First-principles data

DFT (r2SCAN) predicts that AlGa6Mg2 (Amm2) has a states at the Fermi level of 0.32 per eV per atom. DFT (r2SCAN) gives Ag3Fe5O10Se4Sr6 (C222) a states at the Fermi level of 0.31 per eV per atom. DFT (r2SCAN) predicts that Am2O6S (C2/c) has a states at the Fermi level of 0.12 per eV per atom. DFT (r2SCAN) predicts that AuPdScY (F-43m) has a states at the Fermi level of 0.70 per eV per atom. DFT (r2SCAN) predicts that Ir2VGa (I4/mmm) has a states at the Fermi level of 0.56 per eV per atom. DFT (r2SCAN) predicts that Au4MgSc (C2/m) has a states at the Fermi level of 0.40 per eV per atom. DFT (r2SCAN) gives Ti2IrPd5 (Pbam) a states at the Fermi level of 0.44 per eV per atom. r2SCAN+rVV10 predicts that PSb2Te3Y6 (C2/m) has a states at the Fermi level of 0.32 per eV per atom. r2SCAN+U predicts that NiRhCm2O6 (P21/c) has a states at the Fermi level of 0.46 per eV per atom. DFT (r2SCAN) predicts that Ca3Pd7Ge4 (C2/m) has a states at the Fermi level of 0.46 per eV per atom. DFT (r2SCAN) predicts that F7K3La (Cm) has a states at the Fermi level of 0.15 per eV per atom. DFT (r2SCAN) gives Fe2NiPt6 (Fmmm) a states at the Fermi level of 0.43 per eV per atom.